Calculations on Ba2PaSb3 (C2/m) with r2SCAN+rVV10 yield an energy separation between the two highest valence bands of 0.00 eV. With r2SCAN+rVV10, we obtain for C8H24N2O4S (P42/nmc, tetragonal) an energy separation between the two highest valence bands of 0.00 eV. Calculations on KMg2Cl5 (Cmcm) with DFT-r2SCAN yield an energy separation between the two highest valence bands of 0.26 eV. Calculations on TiTcIrSn (F-43m, cubic) with DFT-r2SCAN yield an energy separation between the two highest valence bands of 0.00 eV.